PET-MAD-S 1.6 (machine-learned potential) predicts that the Zr-Ag compound ZrAg (Pm-3m) has a volume of the unit cell of 40.74 Å³ and a number of atoms in the cell of 2.
r²SCAN gives CaMgSe2 (calcium magnesium selenide) (R-3m) a volume of the unit cell (hexagonal axes) of 278.5 Å³, a number of formula units Z of 3 and a volume per atom of 23.21 Å³.